- trigonal Ge3SiTe5 in P-3, No. 147: PET-MAD, harmonic, at constant volume, on a structure that the potential relaxed and DFT didn't MLIP harmonic CV(298 K) 215.1 J/(mol K)
- tetragonal CoPb in P4/nmm, No. 129: PET-OMat, harmonic, at constant volume, on a structure that the potential relaxed and DFT didn't MLIP harmonic CV(298 K) 48.0 J/(mol K)
- orthorhombic Ca3Ag4Si3 in Amm2, No. 38: PET-MAD, harmonic, at constant volume, on a structure that the potential relaxed and DFT didn't MLIP harmonic CV(298 K) 235 J/(mol K)
- monoclinic HfRuTaO7 in P21/c, No. 14: PET-OMat, harmonic, at constant volume, on a structure that the potential relaxed and DFT didn't MLIP harmonic CV(298 K) 190 J/(mol K)
- rhombohedral InTi4N5 in R-3m, No. 166: PET-MAD, harmonic, at constant volume, on a structure that the potential relaxed and DFT didn't MLIP harmonic CV(298 K) 188 J/(mol K)
- tetragonal La2TiAu4O2 in I4/mmm, No. 139: PET-OMat, harmonic, at constant volume, on a structure that the potential relaxed and DFT didn't MLIP harmonic CV(298 K) 210.6 J/(mol K)
- hexagonal Hf2AlB6 in P6/mmm, No. 191: a learned potential, harmonic, at constant volume, without any electrons' part, on a structure that the potential relaxed and DFT didn't MLIP harmonic CV(298 K) 143.1 J/(mol K)
- orthorhombic BiGeS4 in P21212, No. 18: PET-MAD, harmonic, at constant volume, on a structure that the potential relaxed and DFT didn't MLIP harmonic CV(298 K) 135.6 J/(mol K)
- orthorhombic LaRhB in Cmmm, No. 65: PET-MAD, harmonic, at constant volume, on a structure that the potential relaxed and DFT didn't MLIP harmonic CV(298 K) 63.0 J/(mol K)
- GaVO4 in P21/c: a learned potential, harmonic, at constant volume, without any electrons' part, on a structure that the potential relaxed and DFT didn't MLIP harmonic CV(298 K) 107.4 J/(mol K)
- tetragonal Sr3RhO5 in P4/mbm, No. 127: PET-OMat, harmonic, at constant volume, on a structure that the potential relaxed and DFT didn't MLIP harmonic CV(298 K) 192.6 J/(mol K)
- monoclinic bismuth(III) oxide (Bi2O3) in P21/c, No. 14: a learned potential, harmonic, at constant volume, without any electrons' part, on a structure that the potential relaxed and DFT didn't MLIP harmonic CV(298 K) 108.0 J/(mol K) [measured: Bi2O3 (monoclinic, P21/c): heat capacity = 113.5 J/(mol K) (298 K)]
- orthorhombic SrGaSn5 in Cmc21, No. 36: PET-MAD, harmonic, at constant volume, on a structure that the potential relaxed and DFT didn't MLIP harmonic CV(298 K) 169.4 J/(mol K)
- rhombohedral NdHfAl2 in R-3m, No. 166: PET-OMat, harmonic, at constant volume, on a structure that the potential relaxed and DFT didn't MLIP harmonic CV(298 K) 93.6 J/(mol K)
- monoclinic CrTi7S24 in Cm, No. 8: a learned potential, harmonic, at constant volume, without any electrons' part, on a structure that the potential relaxed and DFT didn't MLIP harmonic CV(298 K) 688 J/(mol K)
- monoclinic niobium dinitride (NbN2) in C2/m, No. 12: PET-MAD, harmonic, at constant volume, on a structure that the potential relaxed and DFT didn't MLIP harmonic CV(298 K) 52.8 J/(mol K)